According to r2SCAN+rVV10, trigonal NaEuPO$_4$ (P3m1) has a unit-cell volume of 176.1 Å³ and a number of atoms in the cell of 14.
According to hybrid DFT (HSE06), rhombohedral La$_4$Mg$_3$Ga (R$\bar{3}$m) has a unit cell volume (hexagonal axes) of 722.3 Å³, a number of formula units Z of 3 and a volume per atom of 30.10 Å³.
At the hybrid DFT (HSE06) level, monoclinic Pt$_4$Pd$_4$ZnAg (C2/m) shows a conventional cell volume (Z = 2) of 302.2 Å³.
According to DFT (r2SCAN), ThAg2 (P6/mmm) has a unit cell volume of 68.67 Å³ and a number of atoms in the cell of 3.
At the SevenNet-l3i5 (machine-learned potential) level, trigonal GaAlNAs (P3m1) shows a volume of the conventional unit cell (4 atoms) of 68.32 Å³.
At the DFT (r2SCAN) level, tetragonal TaPb$_2$ (I4/mmm) shows a volume of the unit cell of 164.4 Å³, a number of atoms in the cell of 6 and a volume per atom of 27.40 Å³.
At the DFT (r2SCAN) level, Cl6Li2U (No. 162) shows a unit cell volume of 212.6 Å³, a number of atoms in the cell of 9 and a volume per atom of 23.62 Å³.
At the r2SCAN0 level, hexagonal SrLiAs (P6$_3$/mmc) shows a cell volume V of 141.4 Å³, a number of atoms in the cell of 6 and a volume per atom of 23.57 Å³.
According to PBE+D3(BJ), Mo4SSe6Te (Pm) has a volume of the unit cell of 239.8 Å³, a number of formula units Z of 1 and a volume per atom of 19.98 Å³.
According to DFT (PBEsol), rocksalt MgSe has a unit cell volume of 161.7 Å³, a number of atoms in the cell of 8 and a volume per atom of 20.21 Å³.
At the DFT (PBEsol) level, orthorhombic Mg$_4$La$_4$BiSb$_3$O$_2$ (Amm2) shows a unit cell volume of 646.9 Å³ and a number of formula units Z of 2.
At the PBE+U level, monoclinic SnCrO$_2$F$_2$ (C2/c) shows a volume of the conventional unit cell (Z = 4) of 345.4 Å³.
At the HSEsol level, rhombohedral Ba$_7$EuZr$_2$Ti$_6$O$_{24}$ (R3m) shows a unit cell volume (hexagonal axes, 120 atoms) of 1548 Å³.
At the GFN1-xTB (tight binding) level, orthorhombic Sn$_2$Si$_3$ (Imm2) shows a volume of the unit cell of 520.2 Å³ and a number of formula units Z of 4.
According to SCAN, C15 CePt$_2$ has a cell volume V of 452.6 Å³ and a number of formula units Z of 8.
According to r2SCAN+rVV10, triclinic YAgTa$_2$Te$_6$ (P$\bar{1}$) has a volume of the conventional unit cell (Z = 6) of 1701 Å³.
At the SevenNet-l3i5 (machine-learned potential) level, orthorhombic Ag$_2$CuSb (Pmm2) shows a unit cell volume (Z = 2) of 147.8 Å³.
According to DFT (PBEsol), triclinic Ba$_4$V$_2$Se$_5$S$_3$ (P1) has a unit cell volume of 391.3 Å³ and a number of formula units Z of 1.
At the PET-OMat-S (machine-learned potential) level, orthorhombic Mn$_2$CoO$_3$ (Immm) shows a unit cell volume of 131.5 Å³ and a number of atoms in the cell of 12.
At the DFT (PBE) level, Li4Pb7 (Immm) shows a cell volume (22 atoms) of 579.0 Å³.
According to DFT (PBEsol), orthorhombic PdSn$_3$ (Pmmn) has a volume of the unit cell (8 atoms) of 182.5 Å³.
At the HISS level, trigonal CaScLi$_2$Ga$_2$ (P$\bar{3}$m1) shows a volume of the conventional unit cell (Z = 1) of 125.6 Å³.
According to DFT (r2SCAN), Ta5Ni2Ge3 (C2/m) has a cell volume V (Z = 4) of 621.2 Å³.
According to optB86b-vdW, tetragonal LaAuSb$_2$ (P4/nmm) has a unit cell volume of 207.5 Å³ and a number of atoms in the cell of 8.
At the EAM (force field) level, Fe2Pt2NiPd (P1) shows a conventional cell volume of 154.4 Å³, a number of formula units Z of 2 and a volume per atom of 12.86 Å³.
According to MACE-MPA-0 (machine-learned potential), trigonal Sn$_3$Ge$_2$Si$_7$ (P3m1) has a volume of the conventional unit cell (12 atoms) of 292.9 Å³.
According to DFT (r2SCAN), hexagonal Zr$_5$Sb$_3$O (P6$_3$/mcm) has a unit cell volume of 353.2 Å³ and a number of atoms in the cell of 18.
At the OFR2 level, tetragonal Sr$_2$Ir$_2$InSi (P4mm) shows a unit cell volume (Z = 1) of 143.1 Å³ and a volume per atom of 23.84 Å³.
According to DFT (r2SCAN), cubic ScO (Fm$\bar{3}$m) has a cell volume of 87.60 Å³ and a number of atoms in the cell of 8.
At the DFT (r2SCAN) level, ZrGeSi (Cmcm) shows a volume of the conventional unit cell of 210.2 Å³ and a number of formula units Z of 4.
At the GFN1-xTB (tight binding) level, monoclinic SbGa$_2$AlP$_4$ (C2) shows a unit-cell volume of 342.4 Å³, a number of atoms in the cell of 16 and a volume per atom of 21.40 Å³.
According to DFT (PBE), β-Sn$_3$N$_4$ has a cell volume of 240.3 Å³ and a number of formula units Z of 2.